Simulation summary

When Hf2LaNaO6 (I-42m) is calculated with SevenNet-l3i5 (machine-learned potential), the unit cell volume is 270.0 Å³ and the number of atoms in the cell is 20.
When FeNbO6Sr2 (C2/m) is calculated with SevenNet-0 (machine-learned potential) (remark: not the ground state), the unit cell volume is 259.2 Å³ and the number of atoms in the cell is 20.
When MnSi (Pm-3m) is calculated with PET-OMat-S (machine-learned potential), the unit cell volume is 22.08 Å³ and the number of formula units Z is 1.
We ran BEEF-vdW on Ga4S7Sn (Pc) and found that its unit cell volume (24 atoms) is 593.0 Å³ and its volume per atom is 24.71 Å³.
We ran SevenNet-0 (machine-learned potential) on Al3CoPtRu (P4mm) and found that its unit cell volume is 79.79 Å³, its number of atoms in the cell is 6 and its volume per atom is 13.30 Å³.
When Fe2Sn (P63/mmc) is calculated with GGA-PBEsol, the unit cell volume is 84.14 Å³ and the number of atoms in the cell is 6.
When Cl2Hg3S2 (Cmcm) is calculated with r²SCAN, the unit cell volume is 764.4 Å³ and the number of formula units Z is 4.
We ran r²SCAN on InO (I4/mmm) and found that its unit cell volume (8 atoms) is 145.7 Å³ and its volume per atom is 18.21 Å³.
We ran r²SCAN on Ca4InIr (C2/c) and found that its unit cell volume (24 atoms) is 707.8 Å³.
When Mg5Rh6Sb (Immm) is calculated with r²SCAN, the unit cell volume (Z = 2) is 359.3 Å³.
We ran EAM (force field) on Al3Cu2Pt (P4/mmm) and found that its unit cell volume (Z = 1) is 88.58 Å³.
We ran r²SCAN on KLiNaRbTe2 (Pmm2) and found that its unit cell volume is 204.0 Å³ and its number of atoms in the cell is 6.
When Au2Ca4O (P21/m) is calculated with r²SCAN, the unit cell volume is 367.6 Å³ and the number of formula units Z is 2.
When Co4Pd3 (R-3m) is calculated with r²SCAN, the unit cell volume (hexagonal axes, 21 atoms) is 267.5 Å³.
When Fe2Pd3Zn (P4/mmm) is calculated with GGA-PBEsol, the unit cell volume is 80.34 Å³ and the number of formula units Z is 1.
We ran r²SCAN on Ca2F2Li2SeTe (P4mm) and found that its unit cell volume (8 atoms) is 147.6 Å³.
We ran GGA-PBEsol on Cr2O8PbSn (Immm) and found that its unit cell volume is 269.9 Å³ and its number of atoms in the cell is 24.
We ran EAM (force field) on AlAuPd6 (P4/mmm) and found that its unit cell volume (Z = 1) is 121.8 Å³ and its volume per atom is 15.23 Å³.
When C2K2Pt (P-3m1) is calculated with r²SCAN, the unit cell volume (5 atoms) is 118.8 Å³.
We ran r²SCAN+D3(BJ)+SOC on MoSiTi (Ima2) and found that its unit cell volume (12 atoms) is 174.7 Å³ and its volume per atom is 14.56 Å³.
When φ-AgIn2 (I4/mcm) is calculated with HSE12, the unit cell volume (12 atoms) is 270.6 Å³.
When AlIn3 (Pm-3m) is calculated with rSCAN, the unit cell volume is 96.46 Å³ and the number of formula units Z is 1.
When SnTe4W (P3m1) is calculated with r²SCAN+rVV10, the unit cell volume is 176.4 Å³, the number of atoms in the cell is 6 and the volume per atom is 29.40 Å³.
We ran HSE on Heusler AlCo2Ti and found that its unit cell volume is 203.2 Å³, its number of formula units Z is 4 and its volume per atom is 12.70 Å³.
We ran GGA-PBE on LaAgTi2O6 (P4/mmm) and found that its unit cell volume (10 atoms) is 119.9 Å³.
We ran r²SCAN on Mg2Mn3O8 (C2/m) and found that its unit cell volume (26 atoms) is 261.0 Å³.
When Nb3RuTa2 (Cmmm) is calculated with r²SCAN, the unit cell volume is 412.1 Å³ and the number of atoms in the cell is 24.
We ran PBE+D3 on NbPt3 (P21/m) and found that its unit cell volume is 247.2 Å³, its number of formula units Z is 4 and its volume per atom is 15.45 Å³.
We ran rev-vdW-DF2 on I2STb2 (R-3m) and found that its unit cell volume (hexagonal axes, 15 atoms) is 443.0 Å³.
When As2Au3K3 (R-3m) is calculated with r²SCAN+rVV10, the unit cell volume (hexagonal axes, Z = 3) is 642.0 Å³ and the volume per atom is 26.75 Å³.
We ran SCAN+rVV10 on KLiMgTe2 (I-4m2) and found that its unit cell volume is 303.8 Å³, its number of atoms in the cell is 10 and its volume per atom is 30.38 Å³.
We ran r²SCAN on C4CaN4S4Zn (I-4) and found that its unit cell volume (Z = 2) is 554.1 Å³.